Computed values

Q: What does DFT-r2SCAN give for tetragonal GdP₂Ru₂ (I4/mmm)?
A: The Gd-site Vzz is -7.42 ×10²¹ V/m², the electric field gradient asymmetry η at the gadolinium nucleus is 0.00, the Gd quadrupolar coupling magnitude is 228 MHz, the maximum gadolinium nuclear quadrupole resonance (NQR) frequency is 114 MHz, the Ru-site Vzz is 0.49 ×10²¹ V/m² and the electric field gradient asymmetry η at the ruthenium nucleus is 0.00.

Task: estimate the DFT-r2SCAN result for RaCuSF (P4/nmm).
Answer: S-site Vzz -1.51 ×10²¹ V/m², electric field gradient asymmetry η at the sulfur nucleus 0.00, S quadrupolar coupling magnitude 2.53 MHz, maximum sulfur nuclear quadrupole resonance (NQR) frequency 1.26 MHz, F-site Vzz 1.40 ×10²¹ V/m² and electric field gradient asymmetry η at the fluorine nucleus 0.00

Task: estimate the DFT-r2SCAN result for orthorhombic Au₃SbSr₂ (Fmmm).
Answer: Sb-site Vzz -18.1 ×10²¹ V/m², electric field gradient asymmetry η at the antimony nucleus 0.03, Sb quadrupolar coupling magnitude 238 MHz and maximum antimony nuclear quadrupole resonance (NQR) frequency 71.4 MHz

Task: estimate the DFT-r2SCAN result for monoclinic HfMn₉Mo₂ (Cm).
Answer: Hf-site Vzz 10.6 ×10²¹ V/m², electric field gradient asymmetry η at the hafnium nucleus 0.92, Hf quadrupolar coupling magnitude 860 MHz and maximum hafnium nuclear quadrupole resonance (NQR) frequency 168 MHz

Task: estimate the r2SCAN+rVV10 result for monoclinic Ba₂CClIN₂ (Cm).
Answer: Cl-site Vzz -1.32 ×10²¹ V/m², electric field gradient asymmetry η at the chlorine nucleus 0.90, Cl quadrupolar coupling magnitude 2.61 MHz and maximum chlorine nuclear quadrupole resonance (NQR) frequency 1.47 MHz

Task: estimate the DFT-r2SCAN result for tetragonal In₇Pt₂Sr (I4/mmm).
Answer: Sr-site Vzz 0.56 ×10²¹ V/m², electric field gradient asymmetry η at the strontium nucleus 0.00, Sr quadrupolar coupling magnitude 4.10 MHz and maximum strontium nuclear quadrupole resonance (NQR) frequency 0.683 MHz

Q: What does r2SCAN+U give for Cs2WOF5 (I4mm)?
A: The Cs-site Vzz is 0.85 ×10²¹ V/m², the electric field gradient asymmetry η at the cesium nucleus is 0.08, the Cs quadrupolar coupling magnitude is 0.071 MHz, the maximum cesium nuclear quadrupole resonance (NQR) frequency is 0.015 MHz, the W-site Vzz is -9.89 ×10²¹ V/m² and the electric field gradient asymmetry η at the tungsten nucleus is 0.00.

Task: estimate the DFT-r2SCAN result for orthorhombic Al₂Ga₂NiY (Cmcm).
Answer: Al-site Vzz 2.41 ×10²¹ V/m², electric field gradient asymmetry η at the aluminum nucleus 0.66, Al quadrupolar coupling magnitude 8.55 MHz and maximum aluminum nuclear quadrupole resonance (NQR) frequency 2.40 MHz